Within RPBE, the (041) surface of SrCd4Sn2 (space group Cmmm) (remark: relaxed again to a volume 9% larger than its try's) is found to have an adsorption energy of C by RPBE of 4.07 eV.